Simulation summary

Pd2Cu5Si (Pbam) / r2SCAN meta-GGA / number of electrons in occupied 4d states per Pd atom 9.4 / occupied Pd 4d band center relative to the Fermi level -4.01 eV / number of electrons in occupied 3d states per Cu atom 9.8 / occupied Cu 3d band center relative to the Fermi level -2.95 eV / number of electrons in occupied 3p states per Si atom 3.0 / occupied Si 3p band center relative to the Fermi level -4.84 eV
Ni4LaB (P6/mmm) / r2SCAN meta-GGA / number of electrons in occupied 5d states per La atom 2.4 / occupied La 5d band center relative to the Fermi level -3.16 eV / number of electrons in occupied 4f states per La atom 0.3 / occupied La 4f band center relative to the Fermi level -2.15 eV / number of electrons in occupied 3d states per Ni atom 8.8 / occupied Ni 3d band center relative to the Fermi level -2.11 eV
Sn3PdY3Ge2 (P-62m) / r2SCAN meta-GGA / number of electrons in occupied 5p states per Sn atom 2.6 / occupied Sn 5p band center relative to the Fermi level -3.53 eV / number of electrons in occupied 4s states per Ge atom 1.4 / occupied Ge 4s band center relative to the Fermi level -8.73 eV / number of electrons in occupied 4p states per Ge atom 2.9 / occupied Ge 4p band center relative to the Fermi level -3.06 eV
EuK2P2S7 (C2) / r²SCAN+rVV10 / number of electrons in occupied 3p states per K atom 6.0 / occupied K 3p band center relative to the Fermi level -13.08 eV / number of electrons in occupied 5d states per Eu atom 1.7 / number of electrons in occupied 4f states per Eu atom 6.5 / occupied Eu 4f band center relative to the Fermi level -0.88 eV / number of electrons in occupied 3p states per P atom 2.9
LaCa2SrTe4 (P2/m) / r²SCAN+rVV10 / number of electrons in occupied 5d states per La atom 2.2 / number of electrons in occupied 4f states per La atom 0.2 / occupied La 4f band center relative to the Fermi level -2.78 eV / number of electrons in occupied 5s states per Te atom 1.8 / occupied Te 5s band center relative to the Fermi level -12.18 eV / number of electrons in occupied 5p states per Te atom 5.1
Au2ThGd (Pmn21) / r2SCAN meta-GGA / number of electrons in occupied 5d states per Gd atom 2.1 / occupied Gd 5d band center relative to the Fermi level -2.33 eV / number of electrons in occupied 4f states per Gd atom 7.0 / occupied Gd 4f band center relative to the Fermi level -5.73 eV / number of electrons in occupied 6d states per Th atom 3.0 / occupied Th 6d band center relative to the Fermi level -2.43 eV
Pd4CuSb (Cmmm) / r2SCAN meta-GGA / number of electrons in occupied 4d states per Pd atom 9.4 / occupied Pd 4d band center relative to the Fermi level -2.91 eV / number of electrons in occupied 3d states per Cu atom 9.8 / occupied Cu 3d band center relative to the Fermi level -2.37 eV / number of electrons in occupied 5s states per Sb atom 1.5 / occupied Sb 5s band center relative to the Fermi level -10.57 eV
Au3PdBa3 (Imm2) / r2SCAN meta-GGA / number of electrons in occupied 5p states per Ba atom 6.0 / occupied Ba 5p band center relative to the Fermi level -14.10 eV / number of electrons in occupied 4d states per Pd atom 9.7 / occupied Pd 4d band center relative to the Fermi level -2.40 eV / number of electrons in occupied 5d states per Au atom 9.8 / occupied Au 5d band center relative to the Fermi level -4.52 eV
Ga11AgBa (C2/m) / r2SCAN meta-GGA / number of electrons in occupied 4p states per Ga atom 2.0 / occupied Ga 4p band center relative to the Fermi level -3.99 eV
filled skutterudite Fe4PrSb12 / r2SCAN meta-GGA / number of electrons in occupied 5p states per Sb atom 3.3 / occupied Sb 5p band center relative to the Fermi level -3.24 eV
RbCsGeTe3 (C2/m) / r²SCAN+rVV10 / number of electrons in occupied 4p states per Ge atom 2.5 / number of electrons in occupied 5s states per Te atom 1.8 / occupied Te 5s band center relative to the valence band maximum -10.00 eV / number of electrons in occupied 5p states per Te atom 4.6 / occupied Te 5p band center relative to the valence band maximum -1.31 eV
Y2Ga3Ge (Pmm2) / r2SCAN meta-GGA / number of electrons in occupied 4d states per Y atom 2.1 / occupied Y 4d band center relative to the Fermi level -2.28 eV / number of electrons in occupied 4s states per Ga atom 0.9 / occupied Ga 4s band center relative to the Fermi level -7.73 eV / number of electrons in occupied 4p states per Ga atom 2.3 / occupied Ga 4p band center relative to the Fermi level -3.41 eV
BiSnPd2 (Pmmn) / r2SCAN meta-GGA / number of electrons in occupied 4d states per Pd atom 9.3 / occupied Pd 4d band center relative to the Fermi level -3.35 eV / number of electrons in occupied 5s states per Sn atom 1.5 / occupied Sn 5s band center relative to the Fermi level -7.55 eV / number of electrons in occupied 5p states per Sn atom 2.4 / occupied Sn 5p band center relative to the Fermi level -3.23 eV
Tl3Cr2PuSe6 (C2/m) / r²SCAN+rVV10 / number of electrons in occupied 5f states per Pu atom 5.4 / occupied Pu 5f band center relative to the Fermi level -0.80 eV / number of electrons in occupied 4p states per Se atom 4.5 / occupied Se 4p band center relative to the Fermi level -3.11 eV
Ga10PtLa2 (I4/mmm) / r2SCAN meta-GGA / number of electrons in occupied 4s states per Ga atom 1.0 / occupied Ga 4s band center relative to the Fermi level -6.97 eV / number of electrons in occupied 4p states per Ga atom 2.1 / occupied Ga 4p band center relative to the Fermi level -3.78 eV
SnTlLiBr4 (P21/m) / r²SCAN+rVV10 / number of electrons in occupied 6s states per Tl atom 2.0 / occupied Tl 6s band center relative to the valence band maximum -3.75 eV / number of electrons in occupied 6p states per Tl atom 0.8 / number of electrons in occupied 5s states per Sn atom 1.9 / occupied Sn 5s band center relative to the valence band maximum -4.86 eV / number of electrons in occupied 5p states per Sn atom 1.4
Ni5MnS (P4/mmm) / r2SCAN meta-GGA / number of electrons in occupied 3d states per Mn atom 5.6 / occupied Mn 3d band center relative to the Fermi level -2.74 eV / number of electrons in occupied 3d states per Ni atom 8.9 / occupied Ni 3d band center relative to the Fermi level -2.20 eV / number of electrons in occupied 3p states per S atom 4.6 / occupied S 3p band center relative to the Fermi level -7.26 eV
YScFe4 (F-43m) / r2SCAN meta-GGA / number of electrons in occupied 4d states per Y atom 2.5 / occupied Y 4d band center relative to the Fermi level -1.78 eV / number of electrons in occupied 3d states per Sc atom 1.9 / occupied Sc 3d band center relative to the Fermi level -1.28 eV / number of electrons in occupied 3d states per Fe atom 6.8 / occupied Fe 3d band center relative to the Fermi level -1.96 eV
In2BaO4 (Fd-3m) / r2SCAN meta-GGA / number of electrons in occupied 5p states per Ba atom 5.8 / occupied Ba 5p band center relative to the valence band maximum -9.95 eV / number of electrons in occupied 5s states per In atom 0.6 / occupied In 5s band center relative to the valence band maximum -4.21 eV / number of electrons in occupied 5p states per In atom 0.8 / occupied In 5p band center relative to the valence band maximum -2.40 eV
TaBi4O8Cl (P4/mmm) / r2SCAN meta-GGA / number of electrons in occupied 6s states per Bi atom 1.8 / occupied Bi 6s band center relative to the valence band maximum -9.01 eV / number of electrons in occupied 6p states per Bi atom 1.3 / occupied Bi 6p band center relative to the valence band maximum -3.97 eV / number of electrons in occupied 5d states per Ta atom 2.3 / occupied Ta 5d band center relative to the valence band maximum -3.79 eV
kesterite ZnAg2GeS4 (I-4) / r2SCAN meta-GGA / number of electrons in occupied 4d states per Ag atom 9.8 / occupied Ag 4d band center relative to the valence band maximum -2.93 eV / number of electrons in occupied 3d states per Zn atom 10 / occupied Zn 3d band center relative to the valence band maximum -6.65 eV / number of electrons in occupied 4s states per Ge atom 1.2 / occupied Ge 4s band center relative to the valence band maximum -10.58 eV
C11H13N5O6 (P-1) / r²SCAN+rVV10 / number of electrons in occupied 2p states per C atom 2.7 / occupied C 2p band center relative to the valence band maximum -5.40 eV / number of electrons in occupied 1s states per H atom 0.6 / occupied H 1s band center relative to the valence band maximum -6.50 eV / number of electrons in occupied 2p states per O atom 4.5 / occupied O 2p band center relative to the valence band maximum -3.32 eV
Mg2Ni7Al12 (P-6) / r2SCAN meta-GGA / number of electrons in occupied 3d states per Ni atom 9.0 / occupied Ni 3d band center relative to the Fermi level -2.35 eV / number of electrons in occupied 3p states per Al atom 2.4 / occupied Al 3p band center relative to the Fermi level -4.24 eV
Zn2Rh2La3Si4 (Immm) / r2SCAN meta-GGA / number of electrons in occupied 5d states per La atom 2.4 / occupied La 5d band center relative to the Fermi level -2.27 eV / number of electrons in occupied 4f states per La atom 0.2 / occupied La 4f band center relative to the Fermi level -1.96 eV / number of electrons in occupied 4d states per Rh atom 8.3 / occupied Rh 4d band center relative to the Fermi level -3.23 eV